Simulation summary

crystal; symmetry; functional; remark; result
Zr2TiPtS8; P2/m, #10; MACE-MPA-0+D3(BJ) (machine-learned potential); -; volume of the unit cell (12 atoms) 245.0 Å³
La3Sb2Te; P-3m1, #164; r2SCAN; -; "conventional cell volume 210.0 Å³; number of atoms in the cell 6; volume per atom 35.00 Å³"
Al3NP2; P3m1; PBEsol; -; "conventional cell volume 101.0 Å³; number of atoms in the cell 6"
La4CS3; P2/c; r2SCAN; -; "unit cell volume 394.9 Å³; number of formula units Z 2"
Cu3Co9O16; C222, #21; r2SCAN+U; -; "cell volume 520.8 Å³; number of atoms in the cell 56"
Ni3Zn3Ge2; Pm, #6; PET-OMat-S (machine-learned potential); -; "cell volume 104.3 Å³; number of atoms in the cell 8"
Ir3Pd; Pm-3m, #221; LDA; -; "volume of the unit cell 55.64 Å³; number of formula units Z 1"
TiRu5Si4; P4/mmm, #123; MACE-MPA-0 (machine-learned potential); -; conventional cell volume (Z = 1) 129.1 Å³
Cd5S2Se3; I4/mmm, #139; r2SCAN; -; "unit cell volume 439.9 Å³; number of formula units Z 2"
lanthanum monosilicide; Cmcm, #63; PET-OMat-S (machine-learned potential); -; "conventional cell volume 206.4 Å³; number of atoms in the cell 8"
Pt8Zn3Si5; Pm; r2SCAN; -; "volume of the conventional unit cell 242.7 Å³; number of formula units Z 1"
Ni5RuPt4; Cmmm, #65; r2SCAN; -; unit cell volume (Z = 2) 261.0 Å³
RuRh2; P-3m1, #164; SCAN; -; unit cell volume (Z = 1) 40.51 Å³
ZrNiAuAl; P-6m2; SevenNet-0 (machine-learned potential); -; "unit cell volume 135.2 Å³; number of formula units Z 2"
MoW3Te8; Pm, #6; r2SCAN+D3(BJ); -; "unit cell volume 312.2 Å³; number of formula units Z 1"
AuGaSn; F-43m, #216; r2SCAN; -; "cell volume 265.7 Å³; number of formula units Z 4"
C24H34N4O6; P-1, #2; r2SCAN+rVV10; -; "volume of the unit cell 554.9 Å³; number of formula units Z 1; volume per atom 8.160 Å³"
Ti5W4; P-3m1, #164; PET-OMat-S (machine-learned potential); -; "conventional cell volume 147.1 Å³; number of atoms in the cell 9; volume per atom 16.34 Å³"
Ca2La3Pt2; C2/m; r2SCAN; -; cell volume V (Z = 2) 445.6 Å³
EuHoFeGe2; C2/m; PBE+U; -; "unit cell volume 437.4 Å³; number of formula units Z 4"
MnNiPtAl; F-43m, #216; HSE06; -; "volume of the unit cell 221.3 Å³; number of atoms in the cell 16; volume per atom 13.83 Å³"
Th2Pd3Ge4; Amm2, #38; r2SCAN; -; cell volume V (36 atoms) 704.9 Å³
HgGeSe; Pmmn, #59; optPBE-vdW; doubtful: it relaxed to a cell whose proportions differ from the given one's by over 8%; "volume of the conventional unit cell (6 atoms) 176.6 Å³; volume per atom 29.43 Å³"
GdPd2O4; I41/a, #88; r2SCAN; -; volume of the conventional unit cell (28 atoms) 338.0 Å³
HfSn3Se8; Cm; PBE+D3(BJ); -; "cell volume 610.4 Å³; number of formula units Z 2"
Sc2O2BrCl; Pmm2, #25; r2SCAN+rVV10; -; "unit cell volume (6 atoms) 115.7 Å³; volume per atom 19.28 Å³"
Co3Al3Cr2O12; P21; r2SCAN+U; -; "unit cell volume 380.8 Å³; number of atoms in the cell 40; volume per atom 9.520 Å³"
LiFe2F7; C2/c, #15; PBE+U; -; cell volume (40 atoms) 568.4 Å³
Ta5Mo; P4/mmm, #123; PBEsol; -; "conventional cell volume (6 atoms) 103.3 Å³; volume per atom 17.22 Å³"
Mn2RuTe6; P-31m, #162; r2SCAN+rVV10; -; "volume of the unit cell 229.8 Å³; number of formula units Z 1"
BaPb2TeSe2; P-3m1; r2SCAN+rVV10; -; "unit cell volume (6 atoms) 198.3 Å³; volume per atom 33.05 Å³"
K2Sr8Si3S5; Fmm2, #42; PBE; -; "unit cell volume 2207 Å³; number of formula units Z 4"